First-principles data

Formula, Space group, Method, ΔE_f [eV/atom]
hexagonal LiIr₃CuZn, "P6̄, no. 174", PBE, -0.11